{"formula": "Ti2BiSb3", "sg": "Fmm2", "xc": "r²SCAN", "11 component of the elastic stiffness tensor in Voigt notation [GPa]": 137, "12 component of the elastic stiffness tensor in Voigt notation [GPa]": 55.3, "13 component of the elastic stiffness tensor in Voigt notation [GPa]": 57.7, "22 component of the elastic stiffness tensor in Voigt notation [GPa]": 169, "23 component of the elastic stiffness tensor in Voigt notation [GPa]": 53.7, "33 component of the elastic stiffness tensor in Voigt notation [GPa]": 179}
{"formula": "Cs2Pd3Po4", "sg": "Fmmm", "xc": "r2SCAN shifted to the HSE06 gap + SOC", "computed absorption onset energy minus bandgap [eV]": 0.17, "direct absorption onset at α = 10 μm⁻¹ [eV]": 1.04, "α_direct at λ = 589 nm [per μm]": 34, "ideal solar cell efficiency for a 0.5 μm thick absorber with direct absorption only [%]": 15.1}
{"formula": "CsP3Zn4", "sg": "P4/mmm", "xc": "Boltzmann equation in r2SCAN+rVV10", "proportion of κL due to wave-like phonon tunnelling at 300 K (Boltzmann equation, r2SCAN) [%]": 5.90, "lattice thermal conductivity anisotropy ratio κ_max/κ_min at 300 K (BTE, r2SCAN)": 2.32, "smallest principal value of the lattice thermal conductivity tensor at 300 K from the Boltzmann transport equation with r²SCAN [W m⁻¹ K⁻¹]": 1.29, "average phonon linewidth-to-frequency ratio at 300 K from the Boltzmann transport equation with r2SCAN [%]": 4.63, "average lattice thermal conductivity at 300 K from the Boltzmann transport equation with r2SCAN [W m⁻¹ K⁻¹]": 2.44}
{"formula": "MoN4RuTi2", "sg": "P-6m2", "xc": "r2SCAN+SOC", "D(E) averaged from about 0.2 eV below to about 0.2 eV above EF [states/eV per atom]": 0.548}
{"formula": "La2Rh", "sg": "P-3m1", "xc": "PBEsol", "D(E) averaged from about 0.2 eV below to about 0.2 eV above EF [states/eV per atom]": 1.112, "⟨vF⟩ [10⁵ m/s]": 3.489, "Voigt–Reuss–Hill shear modulus [GPa]": 12.46, "VRH-averaged elastic modulus E [GPa]": 31.91, "second-order elastic constant C11 [GPa]": 52.47, "second-order elastic constant C12 [GPa]": 15.04}
{"formula": "Hg2SnSe4", "sg": "I-4", "xc": "r2SCAN+rVV10", "ΔE_hull [meV/atom]": 12, "cohesive energy (E_coh) [eV/atom]": 2.57, "ρ [g/cm3]": 7.05, "formation energy with SOC [eV/atom]": -0.329, "experiment": "density = 7.03 g/cm³ (thiogallate (defect chalcopyrite), directly measured density)"}
{"formula": "FeMnP2Zr", "sg": "I-4m2", "xc": "r²SCAN", "lightness (L*)": 71, "colour parameter a*": 2, "b* value": 1, "CIE 1976 a,b chroma": 2}
{"formula": "AsNb2Ta", "sg": "I-4", "xc": "r²SCAN", "ħω_p (intraband, unscreened) [eV]": 1.62, "smallest principal Drude plasma energy ħω_p [eV]": 1.51, "lowest plasmon energy [eV]": 21.08, "total solar absorptance of an opaque surface [%]": 40, "daylight transmission at 10 nm thickness [%]": 18, "width of the hyperbolic frequency range [eV]": 0.00}
{"formula": "GeNb5Sn2", "sg": "I4/mcm", "xc": "r²SCAN", "intensity reflection coefficient at 450 nm [%]": 49, "intensity reflection coefficient at 550 nm [%]": 52, "intensity reflection coefficient at 633 nm [%]": 55, "intensity reflection coefficient at 650 nm [%]": 55}
{"formula": "chalcopyrite GeP2Zn", "case": "geometry: r2SCAN", "xc": "CAM-B3LYP", "computed Eg^dir [eV]": 4.68, "experiment": "smallest direct gap = 2.37 eV (chalcopyrite, 298 K)"}
{"formula": "Lu2O5Si", "sg": "P21/c", "xc": "r²SCAN", "electron effective mass at 6° from c* [m_e]": 0.44, "me* (6° from [100]) [m_e]": 0.50, "electron effective mass along b [m_e]": 0.54}
{"formula": "melt-quenched amorphous HfO2–Al2O3–TiO2 (75.3 mol% HfO2, 12.4 mol% Al2O3, 12.4 mol% TiO2)", "xc": "r2SCAN+rVV10", "remark": "a learned potential made the glass", "harmonic cV at 500 K [J/(g K)]": 0.394, "harmonic cV at 600 K [J/(g K)]": 0.409}
{"formula": "AgTeO3", "sg": "P21/m", "xc": "r2SCAN + SOC", "ratio of electrical conductivity to relaxation time along the highest-conductivity axis at 900 K without doping [×10¹⁸ per Ω m s]": 0.00047, "σ/τ (no doping, second principal direction, T = 900 K) [×10¹⁸ per Ω m s]": 0.00033, "undoped conductivity-to-relaxation-time ratio in the third most conductive principal direction at 900 K [×10¹⁸ per Ω m s]": 0.00029}
{"formula": "NiV8", "sg": "I4/mmm", "case": "(100) face, 13.0 Å thick", "xc": "PBEsol", "remark": "doubtful: the cells may be in different spin or electronic states, so their differences needn't come from the stated change", "D(E) averaged from about 0.2 eV below to about 0.2 eV above EF [states/eV per atom]": 1.162}
{"formula": "O5Sc2Si", "sg": "Cmc21", "xc": "rigid-ion Morse (force field)", "remark": "without LO-TO splitting", "highest-frequency Γ mode without LO–TO splitting [1/cm]": 941}
{"formula": "ZnInAsSe", "sg": "R3m", "case": "+4.5% biaxial strain in the (0001) plane, other dimensions held", "xc": "r²SCAN", "computed bandgap energy [eV]": 0.4}
{"formula": "MgV2Se3", "sg": "P-6m2", "xc": "r2SCAN+rVV10", "ρ [g/cm3]": 5.30, "decomposition energy (negative if stable) [meV/atom]": 18, "cohesive energy (E_coh) [eV/atom]": 4.48}
{"formula": "La3NZn", "sg": "Pnma", "xc": "PBEsol", "electrical resistivity of a square nanowire 8 nm wide at 300 K [μΩ·cm]": 188.3}
{"formula": "FeIr5", "sg": "Amm2", "xc": "r²SCAN", "44 component of the elastic stiffness tensor in Voigt notation [GPa]": 172, "55 component of the elastic stiffness tensor in Voigt notation [GPa]": 103, "66 component of the elastic stiffness tensor in Voigt notation [GPa]": 117}
{"formula": "As2C4F18N2Zn", "sg": "P21/c", "xc": "r2SCAN+rVV10", "modulus of the arsenic nuclear quadrupole coupling e²Qq/h [MHz]": 31.9, "highest nuclear quadrupole resonance frequency of arsenic [MHz]": 16.4, "N-site Vzz [×10²¹ V/m²]": -5.58, "quadrupole asymmetry parameter for nitrogen": 0.06, "modulus of the nitrogen nuclear quadrupole coupling e²Qq/h [MHz]": 2.76, "highest nuclear quadrupole resonance frequency of nitrogen [MHz]": 2.11}
{"formula": "V5Mn4Fe", "sg": "P4/mmm", "xc": "r²SCAN", "average spin moment per Fe atom including induced moments [μ_B]": 2.45}
{"formula": "Al13Mg3", "sg": "Amm2", "xc": "r²SCAN", "ħω_p (intraband, unscreened) [eV]": 9.07, "smallest principal Drude plasma energy ħω_p [eV]": 8.89, "lowest plasmon energy [eV]": 15.03, "−Re(ε)/Im(ε) at a wavelength of 633 nm": 1.3, "total solar absorptance of an opaque surface [%]": 11, "daylight transmission at 10 nm thickness [%]": 8}
{"formula": "stannite Cu2HgSnTe4", "xc": "r2SCAN+rVV10", "percent change in lattice parameter a per 1% change in volume": 0.34, "Δc/c0 in percent at a ΔV/V0 of 1%": 0.31}
{"formula": "HfO2", "sg": "P42/mnm", "case": "on the lattice of TaO2", "xc": "PBEsol", "mean distance to the closest neighbouring atom [Å]": 2.016, "average distance from the Hf site to its 6 nearest neighbors [Å]": 2.037}
{"formula": "Mo2SeTe3", "sg": "P3m1", "case": "conduction electrons", "xc": "r2SCAN + SOC", "remark": "The undoped crystal's own electrons and holes change the coefficient by 10 μV/K or more up to 10¹⁸ per cm³ at 600 K and up to 10¹⁹ at 900 K, and the second set's often at heavier doping and lower temperature too. Those values hang on the gap, and on giving electrons and holes the same relaxation time. r2SCAN usually makes a gap too narrow. HSE06 gives these bands a gap of 0.95 eV", "peak τ-scaled power factor σS²/τ at 300 K [×10¹⁰ W/(m K² s)]": 15, "peak τ-scaled power factor σS²/τ at 600 K [×10¹⁰ W/(m K² s)]": 35, "peak τ-scaled power factor σS²/τ at 900 K [×10¹⁰ W/(m K² s)]": 47}
{"formula": "Ga5PtU", "sg": "P4/mmm", "xc": "r²SCAN", "U spin moment magnitude (with SOC) [μ_B]": 2.02}
{"formula": "Al2GaNi5", "sg": "I4/mmm", "xc": "r²SCAN", "⟨V_Bader⟩(Ni) [Å^3]": 13.7, "⟨V_Bader⟩(Ga) [Å^3]": 11.7, "⟨V_Bader⟩(Al) [Å^3]": 5.4}
{"formula": "amorphous In61Ga29Sn10 oxide", "xc": "r2SCAN with HSE06's shift", "remark": "a learned potential made the glass", "refractive index (633 nm)": 2.068}
{"formula": "Fd-3m LaPt2(110) on Fm-3m K2Se(110), fit 2", "xc": "r2SCAN+rVV10", "remark": "this method failed a lab check: work of separation", "work of separation per unit area [J/m2]": 1.02}
{"formula": "Mn2RhV3", "sg": "P4/mmm", "xc": "r²SCAN", "μ_Mn [μ_B]": -2.83, "μ_Rh [μ_B]": -0.11}
{"formula": "F6HgRbSc", "sg": "P312", "case": "uniaxial strain ∥ [11-20]: -2.4%", "xc": "r²SCAN", "volume per atom [Å3/atom]": 19}
{"formula": "Ag3Au2", "sg": "C2/m", "xc": "LDA", "lowest zone-center optical phonon frequency (negative if imaginary) [1/cm]": 95.99}